Simulation summary

Calculations on Ca2AsPS6 [R3, rhombohedral] with r2SCAN+D3(BJ) yield a unit cell volume (hexagonal axes) of 724.5 Å³ and a number of atoms in the cell of 30.